Computed values

Calculations on Cs2Hf(BO3)2 (No. 166) (gap: G0W0) with the Bethe-Salpeter equation (on r2SCAN's bands) yield a binding energy of the lowest singlet exciton by the Bethe-Salpeter equation of 1.030 eV, a separation of the lowest singlet from the first that isn't dark of 872 meV and a height of the lowest singlet exciton above the lowest triplet of 14.0 meV.

With the Bethe-Salpeter equation (on r2SCAN's bands), we obtain for magnesium orthotellurate (No. 148) a binding energy of the lowest singlet exciton by the Bethe-Salpeter equation of 1.112 eV, a height of the lowest singlet exciton above the lowest triplet of 335.2 meV, a best-polarised oscillator strength of the first bright exciton of 1.8 per nm³, a total oscillator strength of the first bright exciton of 1.22 per nm³, a separation of the lowest singlet from the first that isn't dark of 516 meV and a height of the first bright exciton above the lowest singlet of 516 meV.